Calculated properties

| crystal | symmetry | functional | result |
|---|---|---|---|
| α-NbO2 | #88 | revPBE | conventional cell volume 1166 Å³; number of formula units Z 32; volume per atom 12.15 Å³ |
| ScAl | #63 | r2SCAN | unit cell volume 161.0 Å³; number of formula units Z 4 |
| BaScIn2 | P4/mmm | r2SCAN | unit cell volume (4 atoms) 117.3 Å³ |
| CdIn2Se4 | #97 | WC | cell volume V 360.2 Å³; number of atoms in the cell 14; volume per atom 25.73 Å³ |
| ZrTi2MoZn2 | #65 | HSE12s | cell volume V 200.8 Å³; number of atoms in the cell 12 |
| La2Cd2SbPO2 | #99 | r2SCAN | unit cell volume (Z = 1) 172.2 Å³; volume per atom 21.53 Å³ |
| Ti2GeO5 | Imma | r2SCAN+U | volume of the unit cell 1910 Å³; number of atoms in the cell 160 |
| ZrTi3N2 | Amm2 | PBEsol | cell volume V 155.4 Å³; number of atoms in the cell 12; volume per atom 12.95 Å³ |
| Rb2CaH4 | #139 | r2SCAN | cell volume V 296.9 Å³; number of formula units Z 2; volume per atom 21.21 Å³ |
| MgCu2SiSe4 | I-42m | BEEF-vdW | unit cell volume (16 atoms) 368.8 Å³; volume per atom 23.05 Å³ |
| IrPdIn | #12 | PBEsol | conventional cell volume 191.0 Å³; number of atoms in the cell 12 |
| ScNi4Cu | F-43m | SevenNet-0 (machine-learned potential) | unit cell volume 304.0 Å³; number of formula units Z 4 |
| LaRhIn5 | #123 | r2SCAN | unit cell volume (7 atoms) 169.1 Å³ |
| PrOs2Si2 | #139 | r2SCAN | unit cell volume 175.6 Å³; number of atoms in the cell 10; volume per atom 17.56 Å³ |
| LaHf2TaC2N2 | #166 | r2SCAN | unit cell volume (hexagonal axes, 24 atoms) 310.6 Å³; volume per atom 12.94 Å³ |
| Pb4MgSe5 | #166 | PBEsol | volume of the unit cell (hexagonal axes, Z = 3) 804.0 Å³ |
| ScAuSnS4 | #74 | r2SCAN | cell volume (Z = 4) 614.7 Å³ |
| Ir2Pt2Ni | #12 | PBEsol | unit cell volume (Z = 4) 276.2 Å³ |
| CrB-type YGe | Cmcm | PBE | unit cell volume 183.3 Å³; number of atoms in the cell 8; volume per atom 22.91 Å³ |
| ordered Sc0.5Ga0.5N | #26 | r2SCAN | conventional cell volume 102.9 Å³; number of atoms in the cell 8 |
| Cs2AgAuTe2 | P-6m2 | PBEsol | unit cell volume (6 atoms) 214.3 Å³; volume per atom 35.71 Å³ |
| HfTaAg | #129 | r2SCAN+SOC | volume of the conventional unit cell 112.8 Å³; number of formula units Z 2 |
| GeSi3 | #160 | GFN1-xTB (tight binding) | unit-cell volume (hexagonal axes) 270.4 Å³; number of formula units Z 3 |
| LuPu2O4 | #227 | r2SCAN | unit cell volume 918.4 Å³; number of atoms in the cell 56 |